[r2SCAN+U+rVV10] Mn(H2PO4)2·2H2O in P21/c: average volume of manganese atoms by Bader partitioning = 10.2 Å^3, average volume of hydrogen atoms by Bader partitioning = 1.4 Å^3, average volume of phosphorus atoms by Bader partitioning = 2.8 Å^3, average volume of oxygen atoms by Bader partitioning = 16.4 Å^3
[r2SCAN+rVV10] fibrous red phosphorus in No. 2: average volume of phosphorus atoms by Bader partitioning = 22.1 Å^3